Computed values

r2SCAN+rVV10 run on KInTe2 (space group I4/mcm) finished: energy given off on taking up O2 = 4.54 eV per molecule, mass that the first step takes up as O2 = 5.9 %